1. Pb3Hg2S2Te3 [Cm], +0.8% uniaxial strain along [010]: DFT (PBEsol) first-shell Te bond distance (max.) 3.226 Å, mean lateral strain ε_lat -0.255 %